Simulation summary

Task: estimate the r2SCAN meta-GGA result for TiMn$_2$ (space group P6$_3$/mmc).
Answer: spectrally averaged (400–700 nm) volume-normalised absorption of a small nanosphere in water 11.2 μm² per μm³

Q: What does DFT (PBEsol) give for Mg3RuIr6ZnP6 (space group R-3m)?
A: The bulk modulus B$_0$ is 202 GPa.

Task: estimate the HSE06 hybrid DFT result for Ge on Si's site in amorphous Si4O5N2 (mean over sites) (remark: this method failed its lab check in oxides; a learned potential made the glass; HSE06 spreads holes too much in silica).
Answer: effective correlation energy U_eff at q = -1 -0.60 eV

Q: What does r2SCAN meta-GGA give for Pt2AuGe4 (space group C2/m)?
A: The lightness (L*) is 82, the CIELAB a* (+ red, − green) is 2, the b* (CIELAB color) is 3 and the C*$_{ab}$ is 3.

Task: estimate the r²SCAN+rVV10 with HSE06 band edges result for Li on Cd's site in CdSc2Se4 (space group Fd-3m) (in the growth that favours it most).
Answer: charge-state +1 formation energy (E$_F$ at the VB maximum) 1.26 eV, charge-state 0 formation energy (E$_F$ at the VB maximum) 0.90 eV and charge-state -1 formation energy (E$_F$ at the VB maximum) 0.95 eV

Q: What does r2SCAN meta-GGA give for BaPd$_3$Au$_2$ (space group P6/mmm)?
A: The avg. Bader charge (Ba) is 1.38 e, the avg. Bader charge (Pd) is -0.20 e and the avg. Bader charge (Au) is -0.39 e.

Q: What does r²SCAN+rVV10 give for ReCl$_2$F$_6$ (space group Pc)?
A: The Re–F nearest-neighbor distance is 1.83 angstrom and the nearest-neighbour spacing d(Cl–Cl) is 2.00 angstrom.

Q: What does r2SCAN meta-GGA give for a (10-10)-oriented YZn$_5$ surface (space group P6/mmm) (YZn-terminated, with Zn beneath)?
A: The work function φ is 3.60 eV.

Q: What does r²SCAN+U give for K$_2$Mn$_2$(P$_2$O$_7$)F$_2$ (space group Pbcn)?
A: The formation energy is -2.64 eV per atom.

Q: What does WC give for Cs2GeBr4 (space group I4/mmm)?
A: The volume per atom is 38.0 Å3/atom.

Task: estimate the r²SCAN+rVV10 result for LiLa$_{16}$Cu$_{15}$Sb$_{32}$ (space group I-42m).
Answer: ρ$_{calc}$ 7.40 g/cc, energy relative to competing phases 0 meV per atom, cohesive energy 4.31 eV per atom and total density of states (TDOS) at E$_F$ 0.36 per eV per atom

Task: estimate the HSE06+D3 result for Ga2PbBr6 (space group R3) (-3% biaxial strain in the (0001) plane).
Answer: frequency of the lowest Γ-point optical mode (negative values denote imaginary frequencies) 22.63 cm⁻¹

Task: estimate the r²SCAN+rVV10 result for RbUSeS (space group R3m).
Answer: calculated energy gap 0.00 eV

Task: estimate the r2SCAN meta-GGA result for half-Heusler titanium nickel tin.
Answer: electron occupation of the 5p subshell per tin atom 3.2 and VBM-referenced center of mass of the occupied Sn 5p partial DOS -2.66 eV

Task: estimate the r2SCAN meta-GGA result for Sc$_2$HfB$_4$N (space group R-3m).
Answer: bulk modulus B$_0$ 218 GPa

Task: estimate the r2SCAN meta-GGA result for La$_2$Pt$_6$AlGe (space group C2/m).
Answer: free-carrier plasma energy without interband screening 2.97 eV, minimum principal-axis bare plasma energy ħω_p,min 2.52 eV, lowest-energy plasmon 11.22 eV, percentage of solar radiation absorbed by an opaque slab 42 %, luminous transmittance of a 10 nm thick film 21 % and spectral width of the hyperbolic regime 0.00 eV

Task: estimate the r²SCAN+rVV10 result for Ba4TeSeI2 (space group P2/m).
Answer: single-axis rms displacement u$_{rms}$ (Ba, 0 K) 0.043 angstrom, single-axis rms displacement u$_{rms}$ (Te, 0 K) 0.041 angstrom, single-axis rms displacement u$_{rms}$ (Se, 0 K) 0.047 angstrom and single-axis rms displacement u$_{rms}$ (I, 0 K) 0.045 angstrom

Q: What does r²SCAN+U give for CsW(PO$_4$)$_2$ (space group C2/m)?
A: The site-averaged W spin moment (incl. induced contributions) is 1 μB.

Q: What does r2SCAN meta-GGA give for Tb$_3$WO$_6$(BO$_3$) (space group P6$_3$) (at T = 300 K)?
A: The lattice contribution to the thermal conductivity parallel to a is 2.6 W/(m·K), the κ$_L$ along b is 2.6 W/(m·K) and the phonon thermal conductivity parallel to c is 3.6 W/(m·K).

Task: estimate the r2SCAN meta-GGA result for VCrPt$_{14}$ (space group P4/mmm).
Answer: formation energy -0.24 eV per atom

Q: What does r2SCAN meta-GGA give for Ba$_2$Cu$_3$O$_4$F$_2$ (space group I4/mmm)?
A: The basal-plane hole effective mass is 0.96 m_0.

Q: What does r²SCAN+U shifted to the HSE06 gap give for Y$_2$NiTiO$_6$ (space group P2$_1$/c)?
A: The direct-transition absorption onset at α = 1 × 10⁴ cm⁻¹ is 4.58 eV, the calculated energy difference ΔE (absorption onset minus band gap) is 0.15 eV, the direct-transition absorption onset at α = 10 × 10⁴ cm⁻¹ is 4.70 eV, the optical absorption coefficient for vertical transitions at a wavelength of 589 nm is 0.00 per μm and the ideal solar cell efficiency for a 0.5 μm thick absorber with direct absorption only is 0.0 %.

Q: What does r²SCAN+rVV10 give for C$_{13}$H$_{10}$O$_4$S$_2$ (space group P2$_1$/m)?
A: The volume per atom is 10.2 Å3/atom.

Task: estimate the PBEsol+DMFT at 600 K with a fixed double counting result for La$_2$Co$_4$Cu$_5$Ag (space group C2/m).
Answer: proportion of states on the magnetic ions at the poorer edge of the DMFT band gap, defined as 0 if the gap is absent or set by a broad band 0.00 %

Q: What does r2SCAN meta-GGA give for Mg$_3$Fe$_2$CuGe$_3$ (space group P4/nmm)?
A: The formation energy is -0.17 eV per atom.

Task: estimate the r2SCAN meta-GGA result for VRhSn (space group F-43m).
Answer: α$_e$ 0.152, polaron binding energy for electrons 5.0 meV, polaron-renormalized electron effective mass 0.42 m_0 and mean LO phonon frequency ω$_{LO}$ 33 meV

Task: estimate the GAM result for ZnAl$_4$As$_4$S (space group R3m) (same cell size and shape as ZnGa$_4$As$_4$S).
Answer: calculated energy gap 1.28 eV

Q: What does r2SCAN meta-GGA give for CdIrAsO$_6$ (space group P-31c)?
A: The volume per atom is 11.7 Å3/atom.

Task: estimate the r2SCAN meta-GGA result for La$_2$Ir$_3$GaAl$_4$ (space group P-4m2).
Answer: avg. Bader charge (La) 1.57 e, avg. Bader charge (Ir) -3.05 e, avg. Bader charge (Ga) -0.89 e and avg. Bader charge (Al) 1.72 e

Task: estimate the r²SCAN+rVV10 result for AgPSe$_2$ (space group P2$_1$2$_1$2$_1$).
Answer: P–Se nearest-neighbor distance 2.26 angstrom and Ag–Se nearest-neighbor distance 2.56 angstrom

Q: What does HSE06 hybrid DFT give for Eu on Sr's site in amorphous SrTiO3 (remark: this method missed its lab check; a learned potential made the glass)?
A: The SD of vertical charge transition level from E$_{VBM}$ across defect sites (q: +1 → 0) is 0.11 eV and the SD of vertical charge transition level from E$_{VBM}$ across defect sites (q: 0 → +1) is 0.12 eV.

Task: estimate the r²SCAN+rVV10 result for C$_{14}$H$_{12}$CuN$_4$O$_4$ (space group P2$_1$/c).
Answer: hole effective mass along a direction 3° from [10−1] 21 m_0